Calculated properties

r²SCAN+U run on YbMg8V3O12 (P-3m1) finished: cell volume = 236.2 Å³, number of atoms in the cell = 24
DFT-r2SCAN run on tetragonal W2TaMo3 (#99) finished: unit cell volume = 96.38 Å³, number of formula units Z = 1
DFT-r2SCAN run on orthorhombic BaAu3GaS4 (#19) finished: cell volume = 927.7 Å³, number of formula units Z = 4
DFT-PBE run on tetragonal Pr5Co2Sb (#140) finished: conventional cell volume = 868.5 Å³, number of atoms in the cell = 32
DFT-r2SCAN run on SrMg2In2 (I4/mmm) finished: unit cell volume = 284.1 Å³, number of atoms in the cell = 10
DFT-r2SCAN run on orthorhombic RhPd5Au3 (#44) finished: conventional cell volume = 283.8 Å³, number of formula units Z = 2
DFT-HSE06 run on monoclinic ZrNb4 (#12) finished: cell volume (10 atoms) = 187.8 Å³
r²SCAN+rVV10 run on monoclinic Gd5S7 (#12) finished: unit-cell volume (Z = 2) = 560.2 Å³